With DFT-r2SCAN, we obtain for hexagonal Sc6GaAs2 in #189 a lightness (L*) of 74, an a* value of 2, a b* (CIELAB color) of 12 and a CIELAB chroma C* of 12.